Calculations on Cs$_{2}$V$_{2}$O$_{6}$·H$_{2}$O [No. 57] with DFT (r2SCAN) yield an E(VB) − E(VB−1) of 0.00 eV.

Calculations on C12H13N3O4S [P-1] with r²SCAN+rVV10 yield an E(VB) − E(VB−1) of 0.00 eV.

With r²SCAN+rVV10, we obtain for BaUHfS6 [P-31c] an E(VB) − E(VB−1) of 0.00 eV.

Calculations on half-Heusler NbIrSn with DFT (r2SCAN) yield an E(VB) − E(VB−1) of 0.00 eV.

With DFT (r2SCAN), we obtain for SrV$_{2}$O$_{6}$ [No. 12] an E(VB) − E(VB−1) of 0.00 eV.

With DFT (r2SCAN), we obtain for Rb$_{3}$Y(BO$_{3}$)$_{2}$ [No. 164] an E(VB) − E(VB−1) of 0.22 eV.

Calculations on CsNdCdTe$_{3}$ [No. 63] with r²SCAN+rVV10 yield an E(VB) − E(VB−1) of 0.06 eV.

With r²SCAN+rVV10, we obtain for MgIn$_{2}$SnAs$_{4}$ [No. 121] an E(VB) − E(VB−1) of 0.00 eV.

With r²SCAN+rVV10, we obtain for Bi$_{2}$SnSe$_{4}$ [No. 63] an E(VB) − E(VB−1) of 0.08 eV.

With DFT (r2SCAN), we obtain for Cs$_{2}$Rb$_{3}$NpO$_{6}$ [No. 12] an E(VB) − E(VB−1) of 0.00 eV.

Calculations on monoclinic CoTaO4 [P2/c, #13] with r²SCAN+U yield an E(VB) − E(VB−1) of 0.47 eV.

Calculations on Na$_{3}$Pb$_{2}$PaTe$_{6}$ [No. 12] with r²SCAN+rVV10 yield an E(VB) − E(VB−1) of 0.22 eV.

With DFT (r2SCAN), we obtain for Ca$_{5}$Ta$_{4}$O$_{15}$ [No. 164] an E(VB) − E(VB−1) of 0.11 eV.

Calculations on La2Cr3O12 [Fddd] with DFT (r2SCAN) yield an E(VB) − E(VB−1) of 0.00 eV.

Calculations on Pb$_{5}$TeO$_{8}$ [No. 14] with DFT (r2SCAN) yield an E(VB) − E(VB−1) of 0.00 eV.

Calculations on MgSb$_{2}$Se$_{4}$ [No. 36] with r²SCAN+rVV10 yield an E(VB) − E(VB−1) of 0.11 eV.

With DFT (r2SCAN), we obtain for Ba2TiSnO6 [Fm-3m] an E(VB) − E(VB−1) of 0.00 eV.

Calculations on Y2OTe2 [Ibam] with r²SCAN+rVV10 yield an E(VB) − E(VB−1) of 0.28 eV.

With r²SCAN+rVV10, we obtain for CsKLiCl$_{3}$ [No. 63] an E(VB) − E(VB−1) of 0.00 eV.